Simulation summary

crystal, space group, functional, result
B20 ReSi, -, r²SCAN, unit cell volume 108.3 Å³; number of atoms in the cell 8
rocksalt HfN, -, MACE-MPA-0 (machine-learned potential), unit cell volume 93.18 Å³; number of formula units Z 4; volume per atom 11.65 Å³
SiAsH, P21/m, HSE06+D3, unit cell volume (Z = 4) 211.2 Å³
Ge2Si3, "C2/m, monoclinic", GFN1-xTB (tight binding), unit cell volume 457.7 Å³; number of formula units Z 4
TlSbF6, R-3, LDA, unit cell volume (hexagonal axes) 342.1 Å³; number of atoms in the cell 24
Ni3InGa2, "P6/mmm, hexagonal", r²SCAN, unit cell volume (Z = 2) 179.6 Å³
Ru2PtNi, "Pmmm, orthorhombic", PET-OMAD-S (machine-learned potential), unit cell volume (4 atoms) 52.37 Å³; volume per atom 13.09 Å³
Ca5Si3, "I4/mcm, tetragonal", r²SCAN, unit cell volume 862.4 Å³; number of formula units Z 4